Computed values

trigonal Ag5ZrO3 [P31m] by DFT-LDA => density of states within about 0.2 eV of the Fermi level 0.152 states/eV per atom
tetragonal GaInZn2Sr [I4mm], (100)-oriented surface, 4.4 Å thick layer by HSE06 hybrid DFT => density of states within about 0.2 eV of the Fermi level 0.496 states/eV per atom